Computed values

We ran DFT-r2SCAN on InPd3Ba3 [Cmcm] and found that its Re(ε) at 633 nm is -1.7 and its imaginary part of the dielectric function at 633 nm is 11.